At the GGA-PBEsol level, TiMoPtAl5 (space group Pmm2, no. 25) shows a unit cell volume of 119.9 Å³ and a number of formula units Z of 1.
At the GGA-PBEsol level, B2 MgLa (space group Pm-3m) shows a cell volume (2 atoms) of 59.61 Å³.
At the PET-MAD-S 1.6+D3(BJ) (machine-learned potential) level, KBaTeF (space group P4/nmm) shows a conventional cell volume of 241.6 Å³, a number of atoms in the cell of 8 and a volume per atom of 30.20 Å³.
According to PET-OMat-S (machine-learned potential), Sc2O3 (scandium sesquioxide) (space group C2/m, no. 12) has a unit cell volume (Z = 4) of 246.7 Å³ and a volume per atom of 12.33 Å³.